When Li4Cd2SnGeS8 in Pm is calculated with PBEsol, the cell volume V is 345.9 Å³ and the number of formula units Z is 1.